Calculated properties

Within r2SCAN meta-GGA, CaRh6SiP3 [P-6m2] is found to have a reflectance (450 nm) of 52 %, a reflectance (550 nm) of 49 %, a reflectance (633 nm) of 52 % and a reflectance (650 nm) of 52 %.

the strontium bismuth gold selenide SrBiAuSe3 [P2_1/m] was studied in r2SCAN+rVV10, where its reflectance (450 nm) equals 40 %, its reflectance (550 nm) equals 36 %, its reflectance (633 nm) equals 34 % and its reflectance (650 nm) equals 33 %.

Within r2SCAN meta-GGA, intermetallic Mg3In11 [Immm] is found to have a reflectance (450 nm) of 86 %, a reflectance (550 nm) of 86 %, a reflectance (633 nm) of 85 % and a reflectance (650 nm) of 85 %.

Within r2SCAN meta-GGA, YAg7Al5 [Imm2] is found to have a reflectance (450 nm) of 60 %, a reflectance (550 nm) of 61 %, a reflectance (633 nm) of 61 % and a reflectance (650 nm) of 61 %.

Li3CmBi2 [P-3m1] was studied in r2SCAN meta-GGA, where its reflectance (450 nm) equals 44 %, its reflectance (550 nm) equals 41 %, its reflectance (633 nm) equals 43 % and its reflectance (650 nm) equals 43 %.

Within r2SCAN meta-GGA, Mo2RhIr5 [Amm2] is found to have a reflectance (450 nm) of 64 %, a reflectance (550 nm) of 62 %, a reflectance (633 nm) of 61 % and a reflectance (650 nm) of 61 %.

La2Pt3Ga5 [Ibam] was studied in r2SCAN meta-GGA, where its reflectance (450 nm) equals 45 %, its reflectance (550 nm) equals 46 %, its reflectance (633 nm) equals 48 % and its reflectance (650 nm) equals 50 %.

Within r2SCAN meta-GGA, Pt3Sn4 [C2/m] is found to have a reflectance (450 nm) of 57 %, a reflectance (550 nm) of 56 %, a reflectance (633 nm) of 57 % and a reflectance (650 nm) of 58 %.

Within r2SCAN meta-GGA, the terbium nickel antimonide TbNi2Sb2 [P4/nmm] is found to have a reflectance (450 nm) of 47 %, a reflectance (550 nm) of 51 %, a reflectance (633 nm) of 52 % and a reflectance (650 nm) of 52 %.

the terbium scandium germanide TbScGe [I4/mmm] was studied in r2SCAN meta-GGA, where its reflectance (450 nm) equals 45 %, its reflectance (550 nm) equals 50 %, its reflectance (633 nm) equals 50 % and its reflectance (650 nm) equals 49 %.

intermetallic Mg14AgGa [Amm2] was studied in r2SCAN meta-GGA, where its reflectance (450 nm) equals 90 %, its reflectance (550 nm) equals 91 %, its reflectance (633 nm) equals 91 % and its reflectance (650 nm) equals 91 %.

intermetallic TiPdCuGa [F-43m] was studied in r2SCAN meta-GGA, where its reflectance (450 nm) equals 43 %, its reflectance (550 nm) equals 41 %, its reflectance (633 nm) equals 44 % and its reflectance (650 nm) equals 46 %.

intermetallic TiMo5 [C2/m] was studied in r2SCAN meta-GGA, where its reflectance (450 nm) equals 60 %, its reflectance (550 nm) equals 59 %, its reflectance (633 nm) equals 60 % and its reflectance (650 nm) equals 60 %.

Within r2SCAN meta-GGA, Zr2InSb2 [P4/mbm] is found to have a reflectance (450 nm) of 48 %, a reflectance (550 nm) of 46 %, a reflectance (633 nm) of 50 % and a reflectance (650 nm) of 50 %.

intermetallic La2RhAl [Amm2] was studied in r2SCAN meta-GGA, where its reflectance (450 nm) equals 53 %, its reflectance (550 nm) equals 62 %, its reflectance (633 nm) equals 63 % and its reflectance (650 nm) equals 63 %.

Pd4Pt3P2 [P-1] was studied in r2SCAN meta-GGA, where its reflectance (450 nm) equals 49 %, its reflectance (550 nm) equals 52 %, its reflectance (633 nm) equals 56 % and its reflectance (650 nm) equals 56 %.

the copper germanide Cu2Ge [P4/nmm] was studied in r2SCAN meta-GGA, where its reflectance (450 nm) equals 54 %, its reflectance (550 nm) equals 59 %, its reflectance (633 nm) equals 73 % and its reflectance (650 nm) equals 76 %.

Within r2SCAN meta-GGA, the yttrium iridium palladium germanide YIrPdGe2 [I-4m2] is found to have a reflectance (450 nm) of 43 %, a reflectance (550 nm) of 51 %, a reflectance (633 nm) of 49 % and a reflectance (650 nm) of 50 %.

the barium rhodium germanide BaRh2Ge2 [Fddd] was studied in r2SCAN meta-GGA, where its reflectance (450 nm) equals 38 %, its reflectance (550 nm) equals 38 %, its reflectance (633 nm) equals 42 % and its reflectance (650 nm) equals 42 %.

Within r2SCAN meta-GGA, La4Ni13C4 [Cmmm] is found to have a reflectance (450 nm) of 50 %, a reflectance (550 nm) of 48 %, a reflectance (633 nm) of 51 % and a reflectance (650 nm) of 51 %.

Within r2SCAN meta-GGA, BaRhAl2 [Cmcm] is found to have a reflectance (450 nm) of 39 %, a reflectance (550 nm) of 45 %, a reflectance (633 nm) of 53 % and a reflectance (650 nm) of 55 %.

Within r2SCAN meta-GGA, intermetallic Co3Al4 [R-3m] is found to have a reflectance (450 nm) of 41 %, a reflectance (550 nm) of 48 %, a reflectance (633 nm) of 56 % and a reflectance (650 nm) of 56 %.

intermetallic Rh6PdPt [C2/m] was studied in r2SCAN meta-GGA, where its reflectance (450 nm) equals 78 %, its reflectance (550 nm) equals 81 %, its reflectance (633 nm) equals 82 % and its reflectance (650 nm) equals 82 %.

intermetallic Ir5PtAl6 [Cmmm] was studied in r2SCAN meta-GGA, where its reflectance (450 nm) equals 43 %, its reflectance (550 nm) equals 47 %, its reflectance (633 nm) equals 52 % and its reflectance (650 nm) equals 53 %.

Within r2SCAN meta-GGA, intermetallic ReGa4 [Im-3m] is found to have a reflectance (450 nm) of 45 %, a reflectance (550 nm) of 37 %, a reflectance (633 nm) of 28 % and a reflectance (650 nm) of 26 %.

Y5ZrN6 [C2/m] was studied in r2SCAN meta-GGA, where its reflectance (450 nm) equals 26 %, its reflectance (550 nm) equals 19 %, its reflectance (633 nm) equals 11 % and its reflectance (650 nm) equals 10 %.

Sc4NSe3 [Cmmm] was studied in r2SCAN meta-GGA, where its reflectance (450 nm) equals 24 %, its reflectance (550 nm) equals 28 %, its reflectance (633 nm) equals 31 % and its reflectance (650 nm) equals 33 %.

Within r2SCAN meta-GGA, intermetallic Th3Au4 [R-3] is found to have a reflectance (450 nm) of 50 %, a reflectance (550 nm) of 61 %, a reflectance (633 nm) of 63 % and a reflectance (650 nm) of 64 %.

La2ScZrP4 [P2/m] was studied in r2SCAN meta-GGA, where its reflectance (450 nm) equals 39 %, its reflectance (550 nm) equals 39 %, its reflectance (633 nm) equals 38 % and its reflectance (650 nm) equals 37 %.

Within r2SCAN meta-GGA, MgScHf2N4 [Imma] is found to have a reflectance (450 nm) of 16 %, a reflectance (550 nm) of 6 %, a reflectance (633 nm) of 6 % and a reflectance (650 nm) of 17 %.

Within r2SCAN meta-GGA, the calcium rhodium germanide CaRhGe [P4/nmm] is found to have a reflectance (450 nm) of 38 %, a reflectance (550 nm) of 50 %, a reflectance (633 nm) of 48 % and a reflectance (650 nm) of 48 %.

Within r2SCAN meta-GGA, Ta5GaP2 [I4/mcm] is found to have a reflectance (450 nm) of 49 %, a reflectance (550 nm) of 55 %, a reflectance (633 nm) of 55 % and a reflectance (650 nm) of 55 %.